First-principles data

| crystal | symmetry | case | functional | electron mobility along the highest-mobility axis (full matrix elements) [cm2/V·s] | weighted electron mobility μ(m*_DOS/me)^(3/2) [cm2/V·s] | τm (electrons) [fs] | magnitude of the Seebeck coefficient at an electron concentration of 10¹⁸ cm⁻³ in that model [μV/K] | percentage of n-type resistivity due to acoustic-phonon scattering, rounded to the nearest 5% [%] | m*_DOS (electrons, HSE06 bands) [mₑ] |
|---|---|---|---|---|---|---|---|---|---|
| Zn2AlPSe2 | Cmc21 | carriers: electrons | PBEsol, with HSE06's band energies | 790 | 50 | 73 | 230 | 0.00 | 0.16 |
| spinel ZnGa2O4 | Fd-3m | carriers: electrons | PBEsol, with HSE06's band energies | 370 | 54 | 61 | 280 | 0.00 | 0.28 |